DFT results

According to r2SCAN+rVV10 shifted to the HSE06 gap, K2CeI2Cl4 (C2/m, No. 12) has a zero-frequency electronic refractive index of 1.89, an ε_∞ of 3.58, a refractive index at 589 nm of 2.06, a long-wavelength birefringence of 0.174, a birefringence value (Δn) at λ = 589 nm of 0.334 and a direct absorption edge (α = 1 μm⁻¹) of 2.47 eV.